DFT results

We ran BEEF-vdW on Sc2In2AlGa2N7 in Cm (remark: doubtful: it includes the strain energy of another functional's geometry) and found that its energy of mixing from Sc2In2Ga3N7 and Sc2In2Al3N7 in the Cm structure is 1.456 meV/atom.